Simulation summary

r2SCAN meta-GGA predicts that orthorhombic KSrVO4 (P2_12_12_1, #19) (calculated at 300 K) has an upper cut-off frequency enclosing 50% of the integrated spectral thermal conductivity κ(ω) of 59 1/cm and an upper cut-off frequency enclosing 90% of the integrated spectral thermal conductivity κ(ω) of 189 1/cm.

r²SCAN+rVV10 predicts that monoclinic MnNb2S6 (C2/m, #12) (calculated at 300 K) has an upper cut-off frequency enclosing 50% of the integrated spectral thermal conductivity κ(ω) of 60 1/cm and an upper cut-off frequency enclosing 90% of the integrated spectral thermal conductivity κ(ω) of 156 1/cm.

r²SCAN+rVV10 gives orthorhombic ZnCl2 (Pna2_1, #33) (calculated at 300 K) an upper cut-off frequency enclosing 50% of the integrated spectral thermal conductivity κ(ω) of 33 1/cm and an upper cut-off frequency enclosing 90% of the integrated spectral thermal conductivity κ(ω) of 87 1/cm.

r2SCAN meta-GGA gives monoclinic Li2In2SiS6 (Cc, #9) (calculated at 300 K) an upper cut-off frequency enclosing 50% of the integrated spectral thermal conductivity κ(ω) of 31 1/cm and an upper cut-off frequency enclosing 90% of the integrated spectral thermal conductivity κ(ω) of 67 1/cm.

r2SCAN meta-GGA gives orthorhombic CuAlSnS4 (Imma, #74) (calculated at 600 K) an upper cut-off frequency enclosing 50% of the integrated spectral thermal conductivity κ(ω) of 45 1/cm and an upper cut-off frequency enclosing 90% of the integrated spectral thermal conductivity κ(ω) of 137 1/cm.

r²SCAN+rVV10 gives monoclinic TiSe3 (P2_1/m, #11) (calculated at 300 K) an upper cut-off frequency enclosing 50% of the integrated spectral thermal conductivity κ(ω) of 54 1/cm and an upper cut-off frequency enclosing 90% of the integrated spectral thermal conductivity κ(ω) of 110 1/cm.

r2SCAN meta-GGA gives orthorhombic CaMg2Ti2O7 (Cmc2_1, #36) (calculated at 600 K) an upper cut-off frequency enclosing 50% of the integrated spectral thermal conductivity κ(ω) of 82 1/cm and an upper cut-off frequency enclosing 90% of the integrated spectral thermal conductivity κ(ω) of 298 1/cm.

r2SCAN meta-GGA predicts that monoclinic OsSbS (P2_1/c, #14) (calculated at 300 K) has an upper cut-off frequency enclosing 50% of the integrated spectral thermal conductivity κ(ω) of 74 1/cm and an upper cut-off frequency enclosing 90% of the integrated spectral thermal conductivity κ(ω) of 135 1/cm.